crystal & symmetry & theory & remark & result \\
\hline
NaBiTe2 & Fd-3m & r²SCAN & - & unit cell volume 2102 Å³; number of formula units Z 16 \\
O$_{5}$Rb$_{3}$Ru & P3$_{1}$21 & r²SCAN & - & unit cell volume 518.4 Å³; number of atoms in the cell 27 \\
Fe$_{3}$RhTi$_{4}$ & Im$\bar{3}$m & r²SCAN & - & unit cell volume (Z = 2) 219.0 Å³ \\
L10 FePt & - & GGA-PBEsol & - & unit cell volume (2 atoms) 26.80 Å³ \\
cubic Mn$_{7}$O$_{12}$Pb & - & PBE+U & - & unit cell volume 431.6 Å³; number of formula units Z 2 \\
Mn2Te2Se & P63/mmc & r2SCAN+rVV10 & - & unit cell volume (10 atoms) 237.0 Å³; volume per atom 23.70 Å³ \\
Al$_{8}$NiZr$_{2}$ & P4/mmm & HSEsol & - & unit cell volume 177.6 Å³; number of formula units Z 1 \\
FeNa$_{3}$O$_{9}$Te$_{2}$ & C2/m & r2SCAN+U & - & unit cell volume (30 atoms) 346.2 Å³ \\
AgO$_{2}$Y$_{2}$ & Fmmm & HISS & - & unit cell volume 366.7 Å³; number of atoms in the cell 20; volume per atom 18.34 Å³ \\
Co$_{2}$Ge$_{2}$Hf & I4/mmm & r²SCAN & - & unit cell volume 141.3 Å³; number of atoms in the cell 10; volume per atom 14.13 Å³ \\
Fe$_{2}$Ni$_{3}$Pt$_{2}$ & C2/m & GGA-PBEsol & - & unit cell volume 172.5 Å³; number of atoms in the cell 14 \\
F$_{6}$IrLi & R$\bar{3}$ & MACE-MPA-0 (machine-learned potential) & - & unit cell volume (hexagonal axes) 346.2 Å³; number of atoms in the cell 24 \\
Rb2TlCO3F & P21/m & HSE06 & - & unit cell volume 317.6 Å³; number of atoms in the cell 16; volume per atom 19.85 Å³ \\
SrCaOTe & P63mc & SevenNet-l3i5 (machine-learned potential) & - & unit cell volume (8 atoms) 230.9 Å³ \\
Ir$_{3}$W & Pm$\bar{3}$m & MS-B86bl & - & unit cell volume 57.19 Å³; number of formula units Z 1 \\
Fe$_{4}$Mn$_{4}$Ni$_{2}$PdPt & Cm & GGA-PBEsol & doubtful & unit cell volume 274.9 Å³; number of formula units Z 2 \\
Bi$_{2}$InSe$_{4}$ & R$\bar{3}$m & GFN1-xTB (tight binding) & - & unit cell volume (hexagonal axes, Z = 3) 526.9 Å³ \\
P$_{2}$ScZr & R$\bar{3}$m & r²SCAN & - & unit cell volume (hexagonal axes, Z = 3) 223.0 Å³ \\
MgPd2Ga & P4/mmm & vdW-DF-cx & - & unit cell volume (Z = 1) 59.99 Å³ \\
AlCuNi & Imma & MACE-MPA-0 (machine-learned potential) & - & unit cell volume 152.6 Å³; number of formula units Z 4 \\
CaTe$_{4}$Y$_{2}$ & C2/m & r2SCAN+rVV10 & - & unit cell volume (Z = 2) 481.7 Å³ \\
PuSi (plutonium monosilicide) & Fm$\bar{3}$m & HSE06 & not the ground state & unit cell volume 203.2 Å³; number of atoms in the cell 8; volume per atom 25.41 Å³ \\
Ba$_{5}$N$_{6}$Zr$_{2}$ & C2/c & r²SCAN & - & unit cell volume (52 atoms) 1230 Å³ \\
Ge$_{4}$MoTi & F222 & PET-OMAD-S (machine-learned potential) & - & unit cell volume (24 atoms) 362.9 Å³ \\